When the 3d core orbital of niobium in NbS (niobium monosulfide) (P-6m2) (reference: niobium, in space group 229) is calculated with r2SCAN, the core-level binding energy referenced to the Fermi level is 203.77 eV, the core-level binding energy shift is 1.47 eV, the core-level shift excluding final-state screening is 1.73 eV and the BE shift due to core-hole screening is -0.25 eV.
We ran r2SCAN on the 1s core orbital of oxygen in Ca2Ir2O7 (calcium iridium oxide) (Fd-3m) (reference: IrO2, in space group 136) and found that its core-level binding energy referenced to the Fermi level is 528.33 eV, its core-level binding energy shift is -1.67 eV, its core-level shift excluding final-state screening is -1.76 eV and its BE shift due to core-hole screening is 0.09 eV.